Computed values

At the r2SCAN meta-GGA level, CeAgO(AsO4) (C2/c) shows a r2SCAN Eg w/o SOC of 1.64 eV.
According to r2SCAN meta-GGA, Na2ScInO4 (P2/m) has a r2SCAN Eg w/o SOC of 3.59 eV.
According to r2SCAN meta-GGA, TlPaWO6 (Imma) has a r2SCAN Eg w/o SOC of 2.49 eV.
According to r2SCAN meta-GGA, RbPHSe3 (C2/m) has a r2SCAN Eg w/o SOC of 1.43 eV.
According to r2SCAN meta-GGA, LaHf2F11 (Ibam) has a r2SCAN Eg w/o SOC of 7.27 eV.
According to r2SCAN meta-GGA, AgCuZrS3 (Cmcm) has a r2SCAN Eg w/o SOC of 0.78 eV.
At the r2SCAN meta-GGA level, AuAlTe2 (I-42m) shows a r2SCAN Eg w/o SOC of 1.53 eV.
According to r2SCAN meta-GGA, Cs4CaMg3F12 (R-3m) has a r2SCAN Eg w/o SOC of 7.98 eV.
At the r2SCAN meta-GGA level, ordered Mg2Sn0.5Ge0.5 (R-3m) shows a r2SCAN Eg w/o SOC of 0.20 eV.
According to r2SCAN meta-GGA, Ca2Mg2Bi3 (C2/m) has a r2SCAN Eg w/o SOC of 0.41 eV.
At the r2SCAN meta-GGA level, Ag3SF (R3) shows a r2SCAN Eg w/o SOC of 0.73 eV.